Computed values

Pb4SSe2Te [Cmmm] by PBEsol => formation energy -0.5 eV/atom